crystal  space group  method  net spin moment (with spin-orbit coupling) [μB per formula unit]
Am$_2$O$_2$Br  #12  r²SCAN  12.70